Calculated properties

1. AlZnAsS [#160]: r2SCAN with HSE06 band edges Fermi-level limit for hole doping measured upward from the top of the valence band 0.28 eV, n-type Fermi-level limit below the conduction band edge 0.60 eV
2. HgCdTe2 [P3m1]: r2SCAN+rVV10 with HSE06 band edges Fermi-level limit for hole doping measured upward from the top of the valence band -0.31 eV, n-type Fermi-level limit below the conduction band edge -0.45 eV
3. Mg3TeSe2 [Cc]: r2SCAN+rVV10 with HSE06 band edges Fermi-level limit for hole doping measured upward from the top of the valence band 0.41 eV, n-type Fermi-level limit below the conduction band edge -0.51 eV
4. BiAgCa [#186]: r2SCAN+rVV10 with HSE06 band edges Fermi-level limit for hole doping measured upward from the top of the valence band -1.39 eV, n-type Fermi-level limit below the conduction band edge 0.43 eV
5. half-Heusler PdScSb [#216]: r2SCAN with HSE06 band edges Fermi-level limit for hole doping measured upward from the top of the valence band -1.35 eV, n-type Fermi-level limit below the conduction band edge -0.54 eV
6. PtZnBa$_3$O$_6$ [#167]: r2SCAN with HSE06 band edges (remark: only lower bounds) Fermi-level limit for hole doping measured upward from the top of the valence band 0.07 eV, n-type Fermi-level limit below the conduction band edge 1.80 eV
7. LaSi2P6 [Cmc21]: r2SCAN with HSE06 band edges Fermi-level limit for hole doping measured upward from the top of the valence band -0.10 eV, n-type Fermi-level limit below the conduction band edge 0.00 eV